Simulation summary

Formula, Symmetry, Theory, Nearest-neighbour Pu–O distance [Å], Nearest-neighbour In–O distance [Å], Nearest-neighbour Ba–O distance [Å]
Ba2InPuO6, "P-1, triclinic", DFT (r2SCAN), 2.13, 2.17, 2.75